Computed values

formula; space group; theory; result
orthorhombic CaH2 (011)/tetragonal CuGaS2 (101) heterojunction; -; r2SCAN+rVV10 with HSE06 band edges; "barrier height for holes going from CaH2 to CuGaS2 -1.10 eV; barrier height for electrons going from CuGaS2 to CaH2 0.843 eV"
α-NiS; P63/mmc; PET-OMAD-S (machine-learned potential); "Voigt–Reuss–Hill shear modulus 19.55 GPa; isotropic Young's modulus in the Voigt–Reuss–Hill (VRH) scheme 56.12 GPa; relative energy E_rel (reference: R3m structure) 93.79 meV atom⁻¹; Voigt-Reuss-Hill Poisson ratio ν_VRH 0.436; longitudinal wave velocity of the polycrystalline aggregate 5.381 km s⁻¹; transverse wave speed c_T in a polycrystalline solid 1.818 km s⁻¹"